Sr2FeOsO6 [P4/mmm] / r2SCAN+U / density 7.01 g/cm³ / energy above competing phases 48 meV/atom